Simulation summary

Crystal  Space group  Case  Functional  Result
IrPd4In5  P4/mmm  -  r2SCAN  energy above the ground-state hull 31 meV per atom; atomisation energy per atom 4.03 eV/atom; Fermi-level density of states 0.31 per eV per atom; unrenormalised electronic heat capacity coefficient 7.3 mJ/(mol K²); density 11.45 g/cm3; formation enthalpy with spin-orbit coupling -0.469 eV/atom
TiMnNiAl  F-43m  -  r2SCAN  S_vib(50 K) 2.0 J/(mol K); S_vib(100 K) 16.0 J/(mol K); S_vib(200 K) 56.0 J/(mol K); S_vib(298 K) 88.4 J/(mol K); S_vib(600 K) 153.2 J/(mol K); S_vib(1000 K) 203.2 J/(mol K)
K2Hf3OF12  R-3m  -  r2SCAN  CV at 50 K 74 J/(mol K); CV at 100 K 184 J/(mol K); CV at 200 K 317 J/(mol K); CV at 298 K 376 J/(mol K); CV at 600 K 428 J/(mol K); CV at 1000 K 441 J/(mol K)
BaNi12P6  R-3m  -  r2SCAN  energy above the ground-state hull 93 meV per atom; atomisation energy per atom 4.68 eV/atom; Fermi-level density of states 0.65 per eV per atom; unrenormalised electronic heat capacity coefficient 28.9 mJ/(mol K²); density 6.91 g/cm3
TiSn3O8  Immm  -  r2SCAN  equilibrium volume at 300 K 11.78 Å^3/atom; ρ(300 K) 6.25 g/cm3; B_static 210 GPa; bulk modulus of elasticity at 0 K 204 GPa; bulk modulus of elasticity at 300 K 202 GPa; isobaric heat capacity at 300 K 224 J/(mol K)
GeSi7  P-43m  -  first-order quasi-harmonic phonons in HSE06 (with r²SCAN's k-mesh correction)  coefficient of linear thermal expansion αL at 300 K, averaged over directions (HSE06 hybrid functional) 3.0 ppm/K; mean linear thermal expansion coefficient from 300 to 1000 K calculated with HSE06 3.9 ppm/K; HSE06-calculated mean Grüneisen constant at 300 K 0.51; thermal pressure coefficient γV at 300 K calculated with HSE06 0.83 MPa/K; Reuss bound on the bulk modulus at 300 K calculated with the HSE06 hybrid functional 93.3 GPa; constant-pressure heat capacity Cp at 300 K (HSE06) 160.8 J/(mol K)
Rh3NiGa2  P-3m1  uniaxial strain ε = -1% along [1-100]  PBEsol+DMFT  electronic heat capacity coefficient 27.138 mJ/(mol K²)
Mg4PdSn2  Cmmm  -  r2SCAN  energy above the ground-state hull 138 meV per atom; atomisation energy per atom 2.75 eV/atom; Fermi-level density of states 0.31 per eV per atom; unrenormalised electronic heat capacity coefficient 5.04 mJ/(mol K²); density 4.83 g/cm3; formation enthalpy with spin-orbit coupling -0.250 eV/atom
TaIrZn  Cmcm  -  r2SCAN  energy above the ground-state hull 0.0 meV per atom; atomisation energy per atom 6.02 eV/atom; Fermi-level density of states 0.41 per eV per atom; unrenormalised electronic heat capacity coefficient 2.91 mJ/(mol K²); density 15.49 g/cm3; formation enthalpy with spin-orbit coupling -0.517 eV/atom
VSn  I4/mmm  -  PBEsol+DMFT  electronic heat capacity coefficient 5.156 mJ/(mol K²)
YTaSn  P4/nmm  -  r2SCAN  energy above the ground-state hull 107 meV per atom; atomisation energy per atom 5.58 eV/atom; Fermi-level density of states 0.39 per eV per atom; unrenormalised electronic heat capacity coefficient 2.76 mJ/(mol K²); density 9.04 g/cm3; formation enthalpy with spin-orbit coupling -0.472 eV/atom
Co6Ge5  C2/m  -  r2SCAN  energy above the ground-state hull 83 meV per atom; atomisation energy per atom 4.35 eV/atom; Fermi-level density of states 0.43 per eV per atom; unrenormalised electronic heat capacity coefficient 11.2 mJ/(mol K²); density 8.81 g/cm3
CoNiSn  P-62m  -  PBEsol+DMFT  electronic heat capacity coefficient 10.281 mJ/(mol K²)
Sr2MgAu3Sn4  P-4m2  -  r2SCAN  energy above the ground-state hull 42 meV per atom; atomisation energy per atom 3.45 eV/atom; Fermi-level density of states 0.35 per eV per atom; unrenormalised electronic heat capacity coefficient 8.3 mJ/(mol K²); density 8.30 g/cm3; formation enthalpy with spin-orbit coupling -0.599 eV/atom
CaAu6Zn4  P-6m2  -  r2SCAN  energy above the ground-state hull 42 meV per atom; atomisation energy per atom 2.95 eV/atom; Fermi-level density of states 0.35 per eV per atom; unrenormalised electronic heat capacity coefficient 9.2 mJ/(mol K²); density 12.49 g/cm3; formation enthalpy with spin-orbit coupling -0.364 eV/atom
Li5ReN4  Pmmn  -  r2SCAN  S_vib(50 K) 6 J/(mol K); S_vib(100 K) 26 J/(mol K); S_vib(200 K) 86 J/(mol K); S_vib(298 K) 147 J/(mol K); S_vib(600 K) 289 J/(mol K); S_vib(1000 K) 408 J/(mol K)